Compound  Symmetry  Theory  Result
TaNi₆Si  P4/mmm  MS0  DOS near EF (about ±0.2 eV) 0.497 states/eV per atom
Mo₂Ru₅SiB₂  P4/mbm  DFT (r2SCAN)  imaginary part of the interband dielectric function at 0.5 eV 25; imaginary part of the interband dielectric function at 0.75 eV 19; imaginary part of the interband dielectric function at 1 eV 28; imaginary part of the interband dielectric function at 1.25 eV 36; imaginary part of the interband dielectric function at 1.5 eV 31; imaginary part of the interband dielectric function at 2 eV 30